Calculated properties

## Dy2O2Te (space group I4/mmm, no. 139)
HSE06 results
undoped Seebeck coefficient (a, 900 K): 539 μV/K
undoped Seebeck coefficient (c, 900 K): 1029 μV/K

## PbS (space group Pnma, no. 62)
HSE06 + SOC results
undoped Seebeck coefficient (900 K): -101 μV/K

## Sr2Sn(Se4)(OH)6·6H2O (space group P-1, no. 2)
HSE06 + SOC results
undoped Seebeck coefficient (900 K): -644 μV/K

## ZnSnSbAs (space group Cc)
HSE06 + SOC results
undoped Seebeck coefficient (best conducting, 300 K): -258 μV/K
undoped Seebeck coefficient (best conducting, 600 K): -177 μV/K
undoped Seebeck coefficient (best conducting, 900 K): -135 μV/K
undoped Seebeck coefficient (second, 300 K): -591 μV/K
undoped Seebeck coefficient (second, 600 K): -318 μV/K
undoped Seebeck coefficient (second, 900 K): -237 μV/K

## Ba2Si (space group Pnma)
HSE06 + SOC results
undoped Seebeck coefficient (a, 300 K): -349 μV/K
undoped Seebeck coefficient (a, 600 K): -161 μV/K
undoped Seebeck coefficient (a, 900 K): -112 μV/K
undoped Seebeck coefficient (b, 300 K): 73 μV/K
undoped Seebeck coefficient (b, 600 K): 51 μV/K
undoped Seebeck coefficient (b, 900 K): 13 μV/K

## Ba3NF3 (space group P21/m)
r²SCAN + SOC results
remark: The undoped crystal's own electrons and holes change the coefficient by 10 μV/K or more up to 10¹⁸ per cm³ at 900 K, and the second set's often at heavier doping and lower temperature too. Those values hang on the gap, and on giving electrons and holes the same relaxation time. r2SCAN usually makes a gap too narrow. HSE06 gives these bands a gap of 2.27 eV
undoped Seebeck coefficient (best conducting, 900 K): -905 μV/K
undoped Seebeck coefficient (second, 900 K): -493 μV/K
undoped Seebeck coefficient (third, 900 K): -1006 μV/K

## PtCuPS2 (space group Cmc2_1, no. 36)
r²SCAN + SOC results
remark: The undoped crystal's own electrons and holes change the coefficient by 10 μV/K or more up to 10¹⁹ per cm³ at 300 K, up to 10¹⁹ at 600 K and up to 10²⁰ at 900 K, and the second set's often at heavier doping and lower temperature too. Those values, of which some even have their sign reversed, hang on the gap, and on giving electrons and holes the same relaxation time. r2SCAN usually makes a gap too narrow. HSE06 gives these bands a gap of 0.71 eV
undoped Seebeck coefficient (300 K): -51 μV/K
undoped Seebeck coefficient (600 K): -25 μV/K
undoped Seebeck coefficient (900 K): -25 μV/K

## AlNaGe (space group P4/nmm, no. 129)
HSE06 + SOC results
undoped Seebeck coefficient (300 K): 31 μV/K
undoped Seebeck coefficient (600 K): 49 μV/K
undoped Seebeck coefficient (900 K): 53 μV/K

## BaSb2 (space group P2_1/m, no. 11)
r²SCAN + SOC results
remark: The undoped crystal's own electrons and holes change the coefficient by 10 μV/K or more up to 10²⁰ per cm³ at 300 K, up to 10²⁰ at 600 K and up to 10²⁰ at 900 K, and the second set's often at heavier doping and lower temperature too. Those values, of which some even have their sign reversed, hang on the overlap, and on giving electrons and holes the same relaxation time. r2SCAN can close a real gap. HSE06 gives these bands no gap
undoped Seebeck coefficient (third, 300 K): -82 μV/K
undoped Seebeck coefficient (third, 600 K): -85 μV/K
undoped Seebeck coefficient (third, 900 K): -60 μV/K

## ZnCdO2 (space group P-4m2, no. 115)
HSE06 + SOC results
undoped Seebeck coefficient (900 K): -603 μV/K

## CuGa2AsTe2 (space group I-4m2)
r²SCAN + SOC results
remark: The undoped crystal's own electrons and holes change the coefficient by 10 μV/K or more up to 10¹⁹ per cm³ at 600 K and up to 10¹⁹ at 900 K, and the second set's often at heavier doping and lower temperature too. Those values, of which some even have their sign reversed, hang on the gap, and on giving electrons and holes the same relaxation time. r2SCAN usually makes a gap too narrow. HSE06 gives these bands a gap of 0.77 eV
undoped Seebeck coefficient (a, 300 K): -340 μV/K
undoped Seebeck coefficient (a, 600 K): -228 μV/K
undoped Seebeck coefficient (a, 900 K): -182 μV/K
undoped Seebeck coefficient (c, 600 K): -234 μV/K
undoped Seebeck coefficient (c, 900 K): -188 μV/K

## Zn2SnTe4 (space group P-42m)
r²SCAN + SOC results
remark: The undoped crystal's own electrons and holes change the coefficient by 10 μV/K or more up to 10¹⁹ per cm³ at 300 K, up to 10²⁰ at 600 K and up to 10²⁰ at 900 K, and the second set's often at heavier doping and lower temperature too. Those values, of which some even have their sign reversed, hang on the gap, and on giving electrons and holes the same relaxation time. r2SCAN usually makes a gap too narrow. HSE06 gives these bands a gap of 0.19 eV
undoped Seebeck coefficient (300 K): -67 μV/K
undoped Seebeck coefficient (600 K): -61 μV/K
undoped Seebeck coefficient (900 K): -55 μV/K

## RbC8 (space group Fddd, no. 70)
r²SCAN + SOC results
remark: The undoped crystal's own electrons and holes change the coefficient by 10 μV/K or more up to 10²¹ per cm³ at 300 K, up to 10²¹ at 600 K and up to 10²¹ at 900 K, and the second set's often at heavier doping and lower temperature too. Those values, of which some even have their sign reversed, hang on the overlap, and on giving electrons and holes the same relaxation time. r2SCAN can close a real gap. HSE06 gives these bands no gap
undoped Seebeck coefficient (600 K): -14 μV/K
undoped Seebeck coefficient (900 K): -20 μV/K

## InSe (space group I4/mmm, no. 139)
HSE06 + SOC results
undoped Seebeck coefficient (a, 300 K): 275 μV/K
undoped Seebeck coefficient (a, 600 K): 173 μV/K
undoped Seebeck coefficient (a, 900 K): 129 μV/K
undoped Seebeck coefficient (c, 300 K): -314 μV/K
undoped Seebeck coefficient (c, 600 K): -243 μV/K
undoped Seebeck coefficient (c, 900 K): -214 μV/K

## ScSb3Te6 (space group R-3m, no. 166)
r²SCAN + SOC results
remark: The undoped crystal's own electrons and holes change the coefficient by 10 μV/K or more up to 10¹⁸ per cm³ at 600 K and up to 10¹⁹ at 900 K, and the second set's often at heavier doping and lower temperature too. Those values, of which some even have their sign reversed, hang on the gap, and on giving electrons and holes the same relaxation time. r2SCAN usually makes a gap too narrow. HSE06 gives these bands a gap of 0.87 eV
undoped Seebeck coefficient (300 K): 9 μV/K
undoped Seebeck coefficient (600 K): -35 μV/K
undoped Seebeck coefficient (900 K): -53 μV/K

## Ba3Sn2 (space group P43212)
r²SCAN + SOC results
remark: The undoped crystal's own electrons and holes change the coefficient by 10 μV/K or more up to 10¹⁹ per cm³ at 600 K and up to 10²⁰ at 900 K, and the second set's often at heavier doping and lower temperature too. Those values, of which some even have their sign reversed, hang on the gap, and on giving electrons and holes the same relaxation time. r2SCAN usually makes a gap too narrow. HSE06 gives these bands a gap of 0.71 eV
undoped Seebeck coefficient (300 K): -324 μV/K
undoped Seebeck coefficient (600 K): -161 μV/K
undoped Seebeck coefficient (900 K): -106 μV/K